{"compound": "rhombohedral Ta2InC", "space_group": "R3m", "method": "r²SCAN+rVV10", "cell volume V (hexagonal axes) [Å³]": 183.8, "number of atoms in the cell": 12, "volume per atom [Å³]": 15.32}
{"compound": "Sc2GaAl2N5", "space_group": "R3m", "method": "PET-OMAD-S (machine-learned potential)", "cell volume V (hexagonal axes) [Å³]": 289.9, "number of formula units Z": 3}
{"compound": "LaRuRh2B", "space_group": "P4/mmm", "method": "OFR2", "cell volume V (5 atoms) [Å³]": 76.00}
{"compound": "AuAg3In", "space_group": "R3m", "method": "PET-OMAD-S (machine-learned potential)", "cell volume V (hexagonal axes) [Å³]": 267.5, "number of formula units Z": 3}
{"compound": "monoclinic C2H7B7ClIP2", "space_group": "P21/c", "method": "r²SCAN+rVV10", "cell volume V [Å³]": 1042, "number of formula units Z": 4, "volume per atom [Å³]": 13.02}
{"compound": "NbZrAlN3", "space_group": "I4mm", "method": "MACE-MPA-0 (machine-learned potential)", "cell volume V (12 atoms) [Å³]": 131.3}
{"compound": "tetragonal Sc4Fe2O", "space_group": "I4/mmm", "method": "PBEsol", "cell volume V (14 atoms) [Å³]": 230.0}
{"compound": "rock-salt zirconium(III) nitride", "space_group": "Fm-3m", "method": "LDA", "cell volume V (Z = 4) [Å³]": 92.67}
{"compound": "Na5Mn6Sb4As2", "space_group": "Cmm2", "method": "r2SCAN", "cell volume V [Å³]": 819.1, "number of formula units Z": 2}
{"compound": "orthorhombic HgGa2S2", "space_group": "Pnnm", "method": "r²SCAN+rVV10", "cell volume V [Å³]": 221.6, "number of atoms in the cell": 10}
{"compound": "tetragonal BaI2 (barium diiodide)", "space_group": "I4/mmm", "method": "vdW-DF", "cell volume V [Å³]": 292.4, "number of formula units Z": 2, "volume per atom [Å³]": 48.73}
{"compound": "tetragonal CaSeO4 (calcium selenate)", "space_group": "I41/a", "method": "PET-OMat-S+D3(BJ) (machine-learned potential)", "cell volume V [Å³]": 301.8, "number of atoms in the cell": 24}
{"compound": "monoclinic Na2Ag2ThS4", "space_group": "C2/m", "method": "PET-OMat-S (machine-learned potential)", "cell volume V [Å³]": 424.6, "number of formula units Z": 2}
{"compound": "rhombohedral SrIrF6", "space_group": "R-3", "method": "HISS", "cell volume V (hexagonal axes, Z = 3) [Å³]": 475.5, "volume per atom [Å³]": 19.81}
{"compound": "rhombohedral tungsten(IV) sulfide", "method": "PET-MAD-S 1.6+D3(BJ) (machine-learned potential)", "cell volume V (hexagonal axes) [Å³]": 160.7, "number of atoms in the cell": 9}
{"compound": "tetragonal BaHI (barium hydride iodide)", "space_group": "P4/nmm", "method": "PET-OMAD-S+D3(BJ) (machine-learned potential)", "cell volume V [Å³]": 156.2, "number of formula units Z": 2}
{"compound": "HfGa2F8", "space_group": "C2/m", "method": "PET-MAD-S 1.6 (machine-learned potential)", "cell volume V (22 atoms) [Å³]": 306.5, "volume per atom [Å³]": 13.93}
{"compound": "BaAuGaO4", "space_group": "P2/c", "method": "r2SCAN", "cell volume V (Z = 2) [Å³]": 232.1}
{"compound": "monoclinic Ga2Si2O7", "space_group": "P21/c", "method": "r2SCAN", "cell volume V [Å³]": 240.9, "number of formula units Z": 2}
{"compound": "IrNi7", "space_group": "Fm-3m", "method": "optB88-vdW", "cell volume V [Å³]": 364.9, "number of formula units Z": 4}
{"compound": "Cs2PbSnI6", "space_group": "P4/mmm", "method": "PBE", "cell volume V (10 atoms) [Å³]": 513.2}
{"compound": "orthorhombic Rb4OI", "space_group": "Cmcm", "method": "r²SCAN+rVV10", "cell volume V (24 atoms) [Å³]": 1037}
{"compound": "orthorhombic Li3Ba2BiTe3", "space_group": "Pmm2", "method": "r²SCAN+rVV10", "cell volume V (9 atoms) [Å³]": 265.1}
{"compound": "D024 HfPt3", "space_group": "P63/mmc", "method": "r2SCAN", "cell volume V (Z = 4) [Å³]": 257.4}